{"compound": "GeBiTe₃", "space_group": "P-31m", "method": "rev-vdW-DF2", "unit cell volume (Z = 2) [Å³]": 338.2}
{"compound": "CaCrO₃", "space_group": "Pm-3m", "method": "optB88-vdW", "remark": "not the ground state", "unit-cell volume [Å³]": 53.40, "number of atoms in the cell": 5, "volume per atom [Å³]": 10.68}
{"compound": "K₂SiH₂F₄", "space_group": "Imm2", "method": "r2SCAN+rVV10", "volume of the unit cell (Z = 2) [Å³]": 244.4}
{"compound": "In₄P₃As", "space_group": "P-4m2", "method": "PBE", "volume of the conventional unit cell (8 atoms) [Å³]": 216.6}
{"compound": "Cs₂TeSeS", "space_group": "Cc", "method": "r2SCAN+rVV10", "unit-cell volume [Å³]": 741.0, "number of formula units Z": 4, "volume per atom [Å³]": 37.05}
{"compound": "Ti₂P", "space_group": "Pnma", "method": "r2SCAN", "unit cell volume (Z = 4) [Å³]": 176.4}
{"compound": "Pt₈Ga", "space_group": "I4/mmm", "method": "HSE06", "cell volume V (Z = 2) [Å³]": 269.7}
{"compound": "Nb₆AlIn", "space_group": "Pm-3", "method": "r2SCAN", "volume of the conventional unit cell [Å³]": 144.1, "number of atoms in the cell": 8, "volume per atom [Å³]": 18.01}
{"compound": "double perovskite Cs₂CuBiCl₆", "space_group": "Fm-3m", "method": "r2SCAN", "unit-cell volume [Å³]": 1156, "number of atoms in the cell": 40}
{"compound": "TiGe₂O₆", "space_group": "Pbcn", "method": "r2SCAN", "volume of the unit cell (36 atoms) [Å³]": 341.6, "volume per atom [Å³]": 9.490}
{"compound": "Ti2Pt3S4Se6", "space_group": "P3m1", "method": "rev-vdW-DF2", "conventional cell volume (Z = 1) [Å³]": 308.7, "volume per atom [Å³]": 20.58}
{"compound": "LaAu2AgZn2", "space_group": "P-3m1", "method": "r2SCAN", "cell volume [Å³]": 120.7, "number of atoms in the cell": 6}